First-principles data

compound	symmetry	theory	Sommerfeld constant γ from r2SCAN [mJ/(mol K²)]
Sc5As2Se4	C2/m	r2SCAN with the coupling to phonons	7.68
Zr3GaO	Cmcm	r2SCAN with the coupling to phonons	8.61
Li2Pd3Au7	Fmmm	r2SCAN with the coupling to phonons	9.52
Tb2SeS	I41/amd	r2SCAN with the coupling to phonons	7.74